First-principles data

[r²SCAN] LiGaCl4 in P21/c: bulk modulus B_0 = 10 GPa